## Ge2SbGaTe5 (P3m1)
rev-vdW-DF2 results
cell volume V: 254.6 Å³
number of formula units Z: 1
volume per atom: 28.28 Å³

## C15 Mo2Hf
PET-OMAD-S (machine-learned potential) results
cell volume V: 421.1 Å³
number of formula units Z: 8

## Hf2GeSi3N8 (Cm)
PET-MAD-S 1.6 (machine-learned potential) results
cell volume V: 290.0 Å³
number of formula units Z: 2

## Sn4PbHgSe6 (tin lead mercury selenide) (No. 12)
r2SCAN results
cell volume V (Z = 2): 648.1 Å³

## HfZr2TiN4 (C2/m)
r2SCAN results
cell volume V: 181.6 Å³
number of atoms in the cell: 16

## Sc2IrCu (Fm-3m)
PBEsol results
cell volume V: 262.0 Å³
number of formula units Z: 4

## Mn6GeGa (No. 38)
SevenNet-0 (machine-learned potential) results
remark: doubtful
cell volume V: 193.4 Å³
number of atoms in the cell: 16

## Co-Cu compound Co3Cu5 (No. 25)
EAM (force field) results
cell volume V: 93.23 Å³
number of formula units Z: 1
volume per atom: 11.65 Å³

## TiB3N4 (No. 6)
GFN1-xTB (tight binding) results
cell volume V (8 atoms): 57.65 Å³

## V2NAs (P63/mmc)
PBEsol results
cell volume V (Z = 2): 90.90 Å³

## tetragonal AgTmTe2
r2SCAN results
cell volume V: 231.6 Å³
number of formula units Z: 2
volume per atom: 28.95 Å³

## Ir-In compound Ir2In5 (No. 139)
r2SCAN results
cell volume V (28 atoms): 628.3 Å³

## Rb2NiO2 (rubidium nickel oxide) (No. 139)
r²SCAN+U results
cell volume V (Z = 2): 225.9 Å³

## NiRuCl6 (nickel ruthenium chloride) (No. 5)
r²SCAN+U+rVV10 results
cell volume V: 357.8 Å³
number of atoms in the cell: 16
volume per atom: 22.36 Å³

## La2HfZrO7 (lanthanum hafnium zirconium oxide) (No. 8)
PET-MAD-S 1.6 (machine-learned potential) results
cell volume V (22 atoms): 397.1 Å³

## Ca4ClF7 (Pm)
PBEsol results
cell volume V: 182.4 Å³
number of formula units Z: 1

## B2Al3P2As3 (No. 160)
LDA results
cell volume V (hexagonal axes): 535.9 Å³
number of formula units Z: 3

## zinc-blende indium nitride
PBEsol results
cell volume V (8 atoms): 123.3 Å³

## YGe2TaO8 (No. 119)
r2SCAN results
cell volume V: 284.7 Å³
number of formula units Z: 2

## scandium niobate (No. 115)
WC results
cell volume V (6 atoms): 62.69 Å³
volume per atom: 10.45 Å³

## C54 titanium disilicide (No. 70)
LDA results
cell volume V: 325.0 Å³
number of atoms in the cell: 24
volume per atom: 13.54 Å³

## LaPtGe (lanthanum platinum germanide) (No. 109)
PBE results
cell volume V (12 atoms): 280.2 Å³

## Cs3AuSn2O3 (cesium gold tin oxide) (No. 164)
vdW-DF3-opt2 results
cell volume V (9 atoms): 259.0 Å³
volume per atom: 28.78 Å³

## BaAgS2 (P4/mmm)
LDA results
cell volume V: 97.06 Å³
number of formula units Z: 1